Task: estimate the r2SCAN result for pyrite-type iridium oxide.
Answer: cell volume 116.5 Å³, number of atoms in the cell 12 and volume per atom 9.710 Å³

Task: estimate the PBEsol result for Ag₅Al (space group No. 12).
Answer: unit cell volume (12 atoms) 196.4 Å³ and volume per atom 16.37 Å³

Q: What does LDA give for ScGe₂InTe₅ (space group No. 156)?
A: The volume of the conventional unit cell is 242.7 Å³ and the number of atoms in the cell is 9.

Task: estimate the r²SCAN+rVV10 result for CsAgSiTe3 (space group Cmme).
Answer: volume of the unit cell (48 atoms) 1785 Å³

Q: What does r2SCAN give for MgNi₂IrB (space group No. 123)?
A: The volume of the unit cell (Z = 1) is 60.15 Å³.

Task: estimate the PBEsol result for LiAlSe2 (space group Aem2).
Answer: conventional cell volume 737.1 Å³ and number of atoms in the cell 32

Q: What does PBE give for C15 ScAl2 (space group Fd-3m)?
A: The unit cell volume (Z = 8) is 436.7 Å³.

Q: What does r2SCAN give for K2HgO2 (space group I4/mmm)?
A: The unit cell volume (10 atoms) is 212.2 Å³.

Task: estimate the PBEsol result for face-centered cubic gold.
Answer: cell volume V 67.90 Å³ and number of atoms in the cell 4

Task: estimate the r2SCAN result for hexagonal Y2O2S (space group P-3m1).
Answer: cell volume (5 atoms) 82.20 Å³

Q: What does PBEsol give for Li12As2BiP (space group Imm2)?
A: The unit-cell volume is 537.6 Å³ and the number of formula units Z is 2.

Task: estimate the r2SCAN result for NiAs-type nickel bismuthide.
Answer: unit-cell volume 76.92 Å³ and number of formula units Z 2